Calculated properties

r2SCAN run on ScW2B6 (R-3m) finished: unit-cell volume (hexagonal axes, 27 atoms) = 251.4 Å³
MACE-MPA-0 (machine-learned potential) run on NiTl6 (P4/mmm) finished: unit-cell volume = 194.7 Å³, number of atoms in the cell = 7, volume per atom = 27.81 Å³
r2SCAN run on lead carbonate (PbCO3) (P2_13) finished: unit-cell volume (20 atoms) = 356.8 Å³
AM05 run on Ag2MnN2 (P-3m1) finished: unit-cell volume = 57.52 Å³, number of formula units Z = 1
r2SCAN run on La3Mn2N6 (I4/mmm) finished: unit-cell volume (22 atoms) = 300.3 Å³
SevenNet-0 (machine-learned potential) run on LaAlB2O6 (R-3) finished: unit-cell volume (hexagonal axes) = 321.9 Å³, number of atoms in the cell = 30
r2SCAN run on Mg2Al2Ta2O9 (P-3c1) finished: unit-cell volume = 300.0 Å³, number of atoms in the cell = 30
MACE-MPA-0 (machine-learned potential) run on Y2TiHf3Ir6 (Immm) finished: unit-cell volume = 432.5 Å³, number of formula units Z = 2, volume per atom = 18.02 Å³
PBE run on Na2KS3 (Amm2) finished: unit-cell volume = 619.4 Å³, number of formula units Z = 4
HSE06 run on InGa2AlAs4 (Pmm2) finished: unit-cell volume = 193.9 Å³, number of formula units Z = 1
r²SCAN+U run on LiNi2O(PO4) (Cc) finished: unit-cell volume (Z = 4) = 368.6 Å³
r²SCAN+rVV10 run on HfFeGe (P4/nmm) finished: unit-cell volume = 92.91 Å³, number of atoms in the cell = 6, volume per atom = 15.49 Å³
PET-MAD-S 1.6 (machine-learned potential) run on RbCaCl3 (P4/mbm) finished: unit-cell volume (Z = 2) = 302.7 Å³
r2SCAN run on alpha-V3S finished: unit-cell volume = 399.6 Å³, number of atoms in the cell = 32
HSE06 run on K2AgAs (Cmcm) finished: unit-cell volume (Z = 4) = 488.0 Å³
r²SCAN+U run on CsHgFeF6 (F-43m) finished: unit-cell volume (Z = 4) = 626.4 Å³, volume per atom = 17.40 Å³
r2SCAN run on In4BPSb4 (R3m) finished: unit-cell volume (hexagonal axes) = 895.6 Å³, number of atoms in the cell = 30
PBEsol run on Zr3Ir (Pm-3n) finished: unit-cell volume = 153.1 Å³, number of formula units Z = 2
r2SCAN run on cubic strontium nickelate finished: unit-cell volume = 54.75 Å³, number of formula units Z = 1
PBEsol run on Ti3Sn (Pm-3n) finished: unit-cell volume (8 atoms) = 138.7 Å³
SCAN run on δ-yttrium dihydride finished: unit-cell volume (Z = 4) = 140.3 Å³, volume per atom = 11.69 Å³
PBE run on niobium arsenide (NbAs) (P6_3/mmc) finished: unit-cell volume (4 atoms) = 70.67 Å³, volume per atom = 17.67 Å³
PBE run on Tm3GeO (Pm-3m) finished: unit-cell volume = 97.40 Å³, number of atoms in the cell = 5, volume per atom = 19.48 Å³
r2SCAN run on HfNiCu (I4mm) finished: unit-cell volume = 86.16 Å³, number of atoms in the cell = 6
PET-OMAD-S (machine-learned potential) run on Hf2GaAl3 (R-3m) finished: unit-cell volume (hexagonal axes) = 300.8 Å³, number of formula units Z = 3
GFN1-xTB (tight binding) run on Nb2WMoS8 (Pmm2) (remark: doubtful: it relaxed to a cell whose proportions differ from the given one's by over 8%) finished: unit-cell volume = 197.6 Å³, number of formula units Z = 1
r2SCAN run on Th3Cu4Si4 (Immm) finished: unit-cell volume = 405.9 Å³, number of formula units Z = 2
r2SCAN run on BaYAgSe3 (Cmcm) finished: unit-cell volume = 653.0 Å³, number of formula units Z = 4
PBE+D3(BJ) run on WMoSe3Te (Pmc2_1) finished: unit-cell volume = 251.8 Å³, number of formula units Z = 2
PBEsol run on Ag2In3Sn (C2/m) finished: unit-cell volume = 264.2 Å³, number of formula units Z = 2
r²SCANh run on Al7TiV7BO28 (P1) finished: unit-cell volume (Z = 1) = 485.3 Å³, volume per atom = 11.03 Å³
r2SCAN run on MgPtCdGa (P-3m1) finished: unit-cell volume (Z = 2) = 144.4 Å³